Ta₂CN [No. 156] / MACE-MPA-0 (machine-learned potential) / cell volume (4 atoms) 52.07 Å³
PdPt₃Ge₂Si₂ [No. 6] / PET-MAD-S 1.6 (machine-learned potential) / cell volume (8 atoms) 125.8 Å³
Pd₄Lu₅La₃ [No. 123] / DFT-r2SCAN / cell volume 297.0 Å³ / number of formula units Z 1 / volume per atom 24.75 Å³
Sn₃Sr₄Ge [No. 25] / DFT-r2SCAN / cell volume 267.4 Å³ / number of atoms in the cell 8 / volume per atom 33.43 Å³
cubic double perovskite MoNiSr₂O₆ / DFT-PBEsol / cell volume (40 atoms) 475.5 Å³ / volume per atom 11.89 Å³
B1 ErAs / DFT-PBEsol (remark: not the ground state) / cell volume 188.0 Å³ / number of formula units Z 4
Zn₆Cu₄PdNi [No. 139] / HISS / cell volume (24 atoms) 310.7 Å³
SnLaZn [No. 129] / DFT-PBEsol / cell volume (Z = 2) 150.6 Å³
Mo₂MgO₇ [No. 14] / DFT-HSE06 / cell volume 650.0 Å³ / number of formula units Z 4 / volume per atom 16.25 Å³
NiNbGe [No. 139] / DFT-r2SCAN / cell volume 171.0 Å³ / number of atoms in the cell 12
Ti₆CN₂ [No. 136] / DFT-PBEsol / cell volume (18 atoms) 221.2 Å³ / volume per atom 12.29 Å³
Rb2AgBaCl5 [Cmc21] / r²SCAN+rVV10 / cell volume (Z = 4) 1102 Å³
LuSrCsCl₆ [No. 163] / DFT-PBE / cell volume (18 atoms) 699.1 Å³ / volume per atom 38.84 Å³
Pt₃WMg₂ [No. 123] / r²SCAN+D3(BJ) / cell volume 90.96 Å³ / number of formula units Z 1
Pd₅NiHf₃Mg₃ [No. 35] / DFT-r2SCAN / cell volume 409.3 Å³ / number of formula units Z 2
Sn₅Mg₂ [No. 127] / DFT-r2SCAN / cell volume (Z = 2) 355.7 Å³ / volume per atom 25.41 Å³
TiHfSiO₆ [No. 18] / DFT-r2SCAN / cell volume 181.8 Å³ / number of formula units Z 2
In₃Hg [No. 166] / DFT-r2SCAN / cell volume (hexagonal axes, Z = 3) 318.5 Å³ / volume per atom 26.54 Å³
W₃NbC₄ [No. 42] / PET-OMat-S (machine-learned potential) / cell volume (32 atoms) 346.7 Å³
Ba4Ag6F19 [I23] / DFT-r2SCAN / cell volume 919.3 Å³ / number of atoms in the cell 58
ZrNiO₃ [No. 148] / DFT-PBEsol / cell volume (hexagonal axes, 30 atoms) 333.1 Å³
BiCa₄Te₂I [No. 139] / PET-OMat-S (machine-learned potential) / cell volume (Z = 2) 543.2 Å³
IrMnB₂P₂ [No. 1] / DFT-PBEsol / cell volume (6 atoms) 67.94 Å³
Co₂TlRbBr₈ [No. 2] / r²SCAN+U+rVV10 / cell volume (12 atoms) 397.1 Å³
Al₂GaScO₆ [No. 146] / SevenNet-0 (machine-learned potential) / cell volume (hexagonal axes) 295.3 Å³ / number of formula units Z 3 / volume per atom 9.843 Å³
Ta₃Ti₂CoO₁₂ [No. 35] / DFT-r2SCAN / cell volume (36 atoms) 402.1 Å³
InBN₂ [No. 156] / revPBE / cell volume (4 atoms) 43.43 Å³ / volume per atom 10.86 Å³
Sc₅As₄S [No. 139] / DFT-HSE06 / cell volume 397.1 Å³ / number of formula units Z 2
GaGeSe [No. 186] / r²SCAN+D4 / cell volume (Z = 4) 289.8 Å³
Nb2AlC [R-3m] / WC / cell volume (hexagonal axes, Z = 3) 176.3 Å³ / volume per atom 14.69 Å³
CaSrTe₄ [No. 125] / DFT-r2SCAN / cell volume (12 atoms) 401.2 Å³
InIrBe₄ [No. 216] / DFT-PBEsol / cell volume (Z = 4) 252.9 Å³ / volume per atom 10.54 Å³